NaAsP2O8 (No. 12) by r²SCAN + SOC -> band gap Eg including spin-orbit coupling (r2SCAN) 3.34 eV
Rb3Mg2Cl7 (No. 139) by r²SCAN + SOC -> band gap Eg including spin-orbit coupling (r2SCAN) 5.58 eV
(NH4)4P2O7 (C2/c) by r²SCAN + SOC -> band gap Eg including spin-orbit coupling (r2SCAN) 5.36 eV
C40H16Br2N8O2 (No. 5) by r²SCAN + SOC -> band gap Eg including spin-orbit coupling (r2SCAN) 0.98 eV
C16H19BrO3S (P-1) by r²SCAN + SOC -> band gap Eg including spin-orbit coupling (r2SCAN) 3.48 eV
Li2UO4 (No. 62) by r²SCAN + SOC -> band gap Eg including spin-orbit coupling (r2SCAN) 1.95 eV
CaC2O4·H2O (P21/c) by r²SCAN + SOC -> band gap Eg including spin-orbit coupling (r2SCAN) 3.99 eV
Na2LaInCl6 (No. 146) by r²SCAN + SOC -> band gap Eg including spin-orbit coupling (r2SCAN) 3.43 eV